formula, space group, case, method, remark, result
YInSeS, P-6m2, -, r2SCAN+rVV10, -, average Y vibrational frequency ω_av 146 cm-1; average In vibrational frequency ω_av 48 cm-1; average Se vibrational frequency ω_av 129 cm-1; average S vibrational frequency ω_av 202 cm-1
AgCr(PO₄)₂, "P1̄, no. 2", T/K = 600, r2SCAN+U, -, "single-grain lattice thermal conductivity κ_l (a axis, 100 nm grain) 2.2 W/(m K); lattice thermal conductivity along the b axis within a single 100 nm grain 3.1 W/(m K); lattice thermal conductivity along the c axis within a single 100 nm grain 2.0 W/(m K)"
Sc₅HfRh₆, "Cmmm, no. 65", -, r2SCAN meta-GGA, -, DOS(E_F) 0.49 per eV per atom
Fe₆Ni₅Ga, "Immm, no. 71", -, r2SCAN meta-GGA, "metallic, and in good metals electrons carry most of the heat", bulk-to-shear modulus ratio 2.42; longitudinal sound velocity 5.85 km/s; S-wave velocity V_S 3.02 km/s; v_m 3.38 km/s; θ_D 447 K; minimum lattice thermal conductivity κ_min 1.3 W/(m K)
GeVO(PO₄), "Pna2₁, no. 33", (100) surface, r2SCAN meta-GGA, -, surface formation energy 0.36 J m⁻²
δ′-NbN, P63/mmc, at 5 GPa, r2SCAN meta-GGA, -, ΔV/V -1.438 %
Lu₄Hf₃O₁₂, "P1̄, no. 2", -, r2SCAN meta-GGA, -, per-atom electron population of the occupied O(2p) states 4.9; VBM-referenced center of mass of the occupied O 2p partial DOS -2.18 eV
TaNiAs₂, "P3̄m1, no. 164", -, r2SCAN meta-GGA, -, ρλ product along the least favorable axis 12.3 ×10⁻¹⁶ Ω m²